potassium metaplumbate in No. 36 / r²SCAN / net magnetic moment 0.00 μB/atom